Formula, Symmetry, System, Functional, Remark, Result
tetragonal Ca2 Na1 O1 Sb1, P4/mmm, -, r2SCAN+D3(BJ), -, hole mass (harmonic mean over directions) 0.185 m_e
monoclinic Ca1 In2 O6 Si1, Cc, -, GGA-PBEsol, doubtful, hole mass (harmonic mean over directions) 2.455 m_e
trigonal Ca1 H6 Mg1 Sr1, P3m1, -, N12, -, hole mass (harmonic mean over directions) 0.446 m_e; shear modulus (Hill average) 42.63 GPa; Young's modulus (Hill average) 99.80 GPa; elastic constant C11 109.1 GPa; elastic constant C12 15.56 GPa
rhombohedral Ge3 N8 Pb1 Si2, R-3m, -, MS0, -, hole mass (harmonic mean over directions) 0.722 m_e
tetragonal B3 N2 P1, I-4m2, -, rSCAN, doubtful, hole mass (harmonic mean over directions) 0.282 m_e
trigonal Ba2 F6 Mg1, P-3m1, -, r²SCAN, -, hole mass (harmonic mean over directions) 1.756 m_e
triclinic K2 S1 Se3 Sr1 Zn2, P-1, -, r²SCAN, -, hole mass (harmonic mean over directions) 0.874 m_e; energy relative to the Cm order -11.18 meV/atom
rhombohedral Bi1 Ca2 La1 O6, R-3, -, r2SCAN+rVV10, doubtful, hole mass (harmonic mean over directions) 2.789 m_e
S1 Sb2 Se2, -, 2D form, LDA, doubtful, hole mass (harmonic mean over directions) 0.611 m_e
monoclinic ordered GeSe0.5Te0.5, Cm, -, GGA-PBEsol, -, hole mass (harmonic mean over directions) 0.073 m_e; shear modulus (Hill average) 32.67 GPa; Young's modulus (Hill average) 79.26 GPa; Poisson's ratio (Hill average) 0.213; longitudinal speed of sound in a polycrystal 3.838 km/s
monoclinic hafnium tetrachloride, P2/c, ε_biax = -1% in the (001) plane, rev-vdW-DF2, doubtful, hole mass (harmonic mean over directions) 1.616 m_e
monoclinic C4H3N3, Pc, "ε_[001] = +3%, uniaxial", rVV10, doubtful, hole mass (harmonic mean over directions) 4.798 m_e